Q: What does r2SCAN+rVV10 give for Cs4Sb2Se5 (Cm)?
A: The energy above the ground-state hull is 31 meV/atom, the cohesive energy is 3.04 eV/atom, the crystal density is 4.18 g/cm3 and the ΔHf (incl. SOC) is -1.014 eV/atom.

Q: What does r2SCAN+rVV10 give for Tl2PbPaCl8 (Pmmm)?
A: The energy above the ground-state hull is 62 meV/atom, the cohesive energy is 3.78 eV/atom, the crystal density is 5.35 g/cm3 and the ΔHf (incl. SOC) is -1.627 eV/atom.

Q: What does DFT (r2SCAN) give for BaHf(BO₃)₂ (#167)?
A: The energy above the ground-state hull is 0.0 meV/atom, the cohesive energy is 6.99 eV/atom, the crystal density is 5.53 g/cm3 and the ΔHf (incl. SOC) is -3.206 eV/atom.

Task: estimate the r2SCAN+rVV10 result for AtCl₃ (#36).
Answer: energy above the ground-state hull 24 meV/atom, crystal density 4.28 g/cm3 and ΔHf (incl. SOC) -0.534 eV/atom